Computed values

Sr3Bi2O4Te2 (space group #166); HSE06+D3(BJ); Θ_D (elastic): 247.1 K
FrCdI2Cl (space group #123); optPBE-vdW; Θ_D (elastic): 143.7 K
Li2Cu3Ni3 (space group #69); PET-OMat-S (machine-learned potential); Θ_D (elastic): 384.0 K
SrH2SnO2BrCl (space group #8); GGA-PBEsol; Θ_D (elastic): 229.2 K
Zn4SnSiO8 (space group I-4); GGA-PBEsol; Θ_D (elastic): 357.8 K
Ti4N3 (space group #65); GGA-PBEsol; Θ_D (elastic): 749.1 K
SrAl2Te4 (space group #125); GGA-PBEsol; Θ_D (elastic): 195.0 K
Cs2CdSe2 (space group Ibam); GGA-PBEsol; Θ_D (elastic): 116.4 K
Ga4AlSb5 (space group Cm); PET-MAD-S 1.6 (machine-learned potential); Θ_D (elastic): 247.6 K
Hg2Ag3 (space group #12); GGA-PBEsol; Θ_D (elastic): 175.0 K
B4P2AsSb (space group #25); PET-OMAD-S (machine-learned potential); Θ_D (elastic): 647.6 K
SrIn3 (space group #166); GGA-PBEsol; Θ_D (elastic): 145.9 K
NaAgAl2S2Te2 (space group #5); PET-OMAD-S (machine-learned potential); Θ_D (elastic): 220.8 K
Cs2TlBr3 (space group #71); r2SCAN meta-GGA; Θ_D (elastic): 107.0 K
CsRbGeCl4 (space group #107); DFT-LDA; Θ_D (elastic): 191.4 K